| Crystal | Symmetry | Method | Result | experiment |
|---|---|---|---|---|
| orthorhombic RhBaGe2 | Cmcm, No. 63 | r2SCAN | shear modulus of elasticity 31.3 GPa; elastic modulus 82.9 GPa; Poisson's ratio 0.32; crystal density 7.01 g/cm³; bulk modulus (K) 76.9 GPa; Ranganathan–Ostoja-Starzewski anisotropy index 0.30 | - |
| C6H6AgNO4 | P21/c | r2SCAN+rVV10 | shear modulus of elasticity 9.9 GPa; elastic modulus 26.4 GPa; Poisson's ratio 0.33; crystal density 2.58 g/cm³; bulk modulus (K) 21.7 GPa; Ranganathan–Ostoja-Starzewski anisotropy index 5.3 | - |
| hexagonal Re2MoB6 | P63/mmc, No. 194 | r2SCAN | shear modulus of elasticity 270 GPa; elastic modulus 640 GPa | - |
| tetragonal ZnTa8 | I4/mmm, No. 139 | r2SCAN | shear modulus of elasticity 54.5 GPa; elastic modulus 149 GPa; Poisson's ratio 0.37; crystal density 15.8 g/cm³; bulk modulus (K) 192 GPa; Ranganathan–Ostoja-Starzewski anisotropy index 1.2 | - |
| hexagonal Zn5Eu | P6/mmm, No. 191 | r2SCAN | shear modulus of elasticity 42.7 GPa; elastic modulus 107 GPa; Poisson's ratio 0.25; crystal density 7.58 g/cm³; bulk modulus (K) 71.6 GPa; Ranganathan–Ostoja-Starzewski anisotropy index 0.32 | - |
| YRhTe | F-43m | r2SCAN | shear modulus of elasticity 49 GPa; elastic modulus 127 GPa | - |
| tetragonal Zn5HfY4 | P4/mmm, No. 123 | r2SCAN | shear modulus of elasticity 40.8 GPa; elastic modulus 103 GPa; Poisson's ratio 0.27; crystal density 6.64 g/cm³; bulk modulus (K) 73.9 GPa; Ranganathan–Ostoja-Starzewski anisotropy index 0.77 | - |
| CaRhIrGa2 | P4/nmm | r2SCAN | shear modulus of elasticity 31.5 GPa; elastic modulus 87.3 GPa; Poisson's ratio 0.38; crystal density 8.70 g/cm³; bulk modulus (K) 124 GPa; Ranganathan–Ostoja-Starzewski anisotropy index 0.22 | - |
| rhombohedral AgRhBa2 | R3m, No. 160 | r2SCAN+rVV10 | shear modulus of elasticity 4.9 GPa; elastic modulus 13.5 GPa; Poisson's ratio 0.39; crystal density 5.30 g/cm³; bulk modulus (K) 16.8 GPa; Ranganathan–Ostoja-Starzewski anisotropy index 6.4 | - |
| cubic AlZnScY | F-43m, No. 216 | r2SCAN | shear modulus of elasticity 46.9 GPa; elastic modulus 116 GPa; Poisson's ratio 0.23; crystal density 4.47 g/cm³; bulk modulus (K) 72.7 GPa; Ranganathan–Ostoja-Starzewski anisotropy index 1.8 | - |
| cubic Al2La6C | Fm-3m, No. 225 | r2SCAN | shear modulus of elasticity 27.9 GPa; elastic modulus 67.8 GPa; Poisson's ratio 0.22; crystal density 5.63 g/cm³; bulk modulus (K) 39.9 GPa; Ranganathan–Ostoja-Starzewski anisotropy index 0.01 | - |
| tetragonal Ga4GeSb2Te | I-4, No. 82 | r2SCAN | shear modulus of elasticity 34 GPa; elastic modulus 84 GPa | - |
| tetragonal LaCa14Sr | P4/mmm, No. 123 | r2SCAN | shear modulus of elasticity 8.9 GPa; elastic modulus 22.8 GPa; Poisson's ratio 0.29; crystal density 1.87 g/cm³; bulk modulus (K) 17.7 GPa; Ranganathan–Ostoja-Starzewski anisotropy index 3.8 | - |
| BaAg23CdNi7F48 | P-1 | r2SCAN+U | shear modulus of elasticity 14 GPa; elastic modulus 39 GPa | - |
| cubic Al12Nb | Im-3, No. 204 | r2SCAN | shear modulus of elasticity 27.2 GPa; elastic modulus 73.6 GPa; Poisson's ratio 0.35; crystal density 3.12 g/cm³; bulk modulus (K) 82.3 GPa; Ranganathan–Ostoja-Starzewski anisotropy index 0.28 | - |
| rhombohedral InNb2C | R-3m, No. 166 | PBEsol | shear modulus of elasticity 76 GPa; elastic modulus 198 GPa | - |
| monoclinic Ni5O12As2 | C2, No. 5 | r2SCAN+U | shear modulus of elasticity 61.0 GPa; elastic modulus 155 GPa; Poisson's ratio 0.27; crystal density 5.22 g/cm³; bulk modulus (K) 112 GPa; Ranganathan–Ostoja-Starzewski anisotropy index 0.57 | - |
| hexagonal TiU2 | P6/mmm, No. 191 | r2SCAN | shear modulus of elasticity 138 GPa; elastic modulus 311 GPa | - |
| hexagonal Mn6MgAs4 | P-6m2, No. 187 | r2SCAN | shear modulus of elasticity 39.1 GPa; elastic modulus 97.8 GPa; Poisson's ratio 0.25; crystal density 6.00 g/cm³; bulk modulus (K) 65.7 GPa; Ranganathan–Ostoja-Starzewski anisotropy index 0.42 | - |
| Y5Au2Bi | I4/mcm | r2SCAN | shear modulus of elasticity 25.6 GPa; elastic modulus 68.0 GPa; Poisson's ratio 0.33; crystal density 8.00 g/cm³; bulk modulus (K) 65.1 GPa; Ranganathan–Ostoja-Starzewski anisotropy index 0.77 | - |
| orthorhombic ZnK2O2 | Ibam, No. 72 | r2SCAN | shear modulus of elasticity 14.5 GPa; elastic modulus 39.8 GPa; Poisson's ratio 0.37; crystal density 3.49 g/cm³; bulk modulus (K) 51.5 GPa; Ranganathan–Ostoja-Starzewski anisotropy index 1.8 | density 3.36 g/cm³ (single crystal, directly measured, not X-ray) |
| monoclinic Be2PN3 | Cc, No. 9 | r2SCAN | shear modulus of elasticity 196 GPa; elastic modulus 458 GPa | - |
| Mn3Al2Si3O12 | Ia-3d | r2SCAN+U | shear modulus of elasticity 95.0 GPa; elastic modulus 242 GPa; Poisson's ratio 0.27; crystal density 4.19 g/cm³; bulk modulus (K) 179 GPa; Ranganathan–Ostoja-Starzewski anisotropy index 0.00 | shear modulus 93.35 GPa (garnet, single crystal, 298 K, Hill average of single-crystal constants, resonance), Poisson's ratio 0.274 (garnet, 298 K, Hill average from single-crystal constants, resonance), density 4.172 g/cm³ (spessartine garnet, single crystal), bulk modulus 171.8 GPa (spessartine, powder, static compression XRD) |
| orthorhombic LiSiB6 | Cmce, No. 64 | r2SCAN | shear modulus of elasticity 150 GPa; elastic modulus 347 GPa; Poisson's ratio 0.16; crystal density 2.35 g/cm³; bulk modulus (K) 168 GPa; Ranganathan–Ostoja-Starzewski anisotropy index 0.23 | - |
| Y2CF2 | P63mc | r2SCAN | shear modulus of elasticity 68 GPa; elastic modulus 167 GPa | - |
| hexagonal InPtMg | P-62m, No. 189 | r2SCAN | shear modulus of elasticity 25.9 GPa; elastic modulus 70.9 GPa; Poisson's ratio 0.37; crystal density 9.72 g/cm³; bulk modulus (K) 74.8 GPa; Ranganathan–Ostoja-Starzewski anisotropy index 3.1 | - |
| monoclinic CdCu2SiTe2S2 | C2, No. 5 | r2SCAN | shear modulus of elasticity 26.7 GPa; elastic modulus 70.4 GPa; Poisson's ratio 0.32; crystal density 5.25 g/cm³; bulk modulus (K) 65.0 GPa; Ranganathan–Ostoja-Starzewski anisotropy index 0.88 | - |
| Cu3SnSe2S2 | C2 | r2SCAN | shear modulus of elasticity 26.3 GPa; elastic modulus 70.4 GPa; Poisson's ratio 0.34; crystal density 5.33 g/cm³; bulk modulus (K) 74.0 GPa; Ranganathan–Ostoja-Starzewski anisotropy index 0.94 | - |
| Pd5PtAs | P4/mmm | r2SCAN | shear modulus of elasticity 52.7 GPa; elastic modulus 144 GPa; Poisson's ratio 0.37; crystal density 12.2 g/cm³; bulk modulus (K) 181 GPa; Ranganathan–Ostoja-Starzewski anisotropy index 0.56 | - |
| hexagonal Al9Fe2Ba | P6/mmm, No. 191 | r2SCAN | shear modulus of elasticity 50 GPa; elastic modulus 124 GPa | - |
| monoclinic AuBO3 | P21/c, No. 14 | r2SCAN+rVV10 | shear modulus of elasticity 34.2 GPa; elastic modulus 89.8 GPa; Poisson's ratio 0.31; crystal density 7.33 g/cm³; bulk modulus (K) 48.4 GPa; Ranganathan–Ostoja-Starzewski anisotropy index 31 | - |
| rhombohedral Zn2SrBa | R3m, No. 160 | r2SCAN+rVV10 | shear modulus of elasticity 7.4 GPa; elastic modulus 19.4 GPa; Poisson's ratio 0.30; crystal density 4.06 g/cm³; bulk modulus (K) 15.2 GPa; Ranganathan–Ostoja-Starzewski anisotropy index 2.1 | - |